Calculated properties

Calculations on Pb3SnTe4 (P4/mmm) with r2SCAN+rVV10 yield a total magnetic moment of 0.00 μB per formula unit.
With DFT (LDA), we obtain for C2CuF6O6S2 (P-1) a net magnetic moment of 0.00 μB per formula unit.
With GAM, we obtain for GaPtU (P-62m) (remark: other calculations of this phase find no net moment) a magnetic moment of 2.80 μB/formula unit.
Calculations on CrF3 (R-3c) with r2SCAN+U yield a total spin moment of 0.00 μB/formula unit.
With BLYP, we obtain for HfRh (Pm-3m) a total magnetic moment per formula unit of 0.00 μB.
With r2SCAN+rVV10, we obtain for Li2Mn3Te4 (I-42m) (remark: the magnetic order is undecided) a magnetic moment of 5.00 μB per formula unit.
Calculations on CNTa3 (P63mc) with DFT-r2SCAN yield a total magnetic moment per formula unit of 0.00 μB.
With r2SCAN+U, we obtain for As9BFeGa7O36 (C2) (remark: the magnetic order is undecided) a magnetic moment of 5.00 μB/formula unit.
With r2SCAN+rVV10, we obtain for Se3Si (Cmce) a total magnetic moment per formula unit of 0.00 μB.
Calculations on FeHfLiO6Zr (R3) with DFT-PBEsol (remark: another spin order may be lower) yield a total magnetic moment of 5.0 μB per formula unit.
Calculations on Cl16K8Pb3Sn (C2/m) with r2SCAN+rVV10 yield a magnetic moment of 0.00 μB/formula unit.
Calculations on Li2Mn3NiO8 (R-3m) with PBE+U yield a magnetic moment of 0.00 μB/formula unit.